| compound | space group | theory | remark | cell volume V (hexagonal axes) [Å³] | number of atoms in the cell |
|---|---|---|---|---|---|
| FeMn$_{2}$MoO$_{6}$ | R3 | DFT (PBEsol) | doubtful | 299.8 | 30 |